Computed values

Crystal, Symmetry, Method, Result
AlNaSi, "P4/nmm, no. 129", vdW-DF-cx, unit cell volume 125.6 Å³; number of formula units Z 2
Hg₃Cd₂ZnTe₆, "P1, no. 1", Stillinger-Weber (force field), unit cell volume 394.1 Å³; number of atoms in the cell 12
AlHfZr₆, "P6̄m2, no. 187", rev-vdW-DF2, unit cell volume (Z = 1) 174.2 Å³
BaCo2MnO6, R-3, r2SCAN+U, "unit cell volume (hexagonal axes, 30 atoms) 389.4 Å³"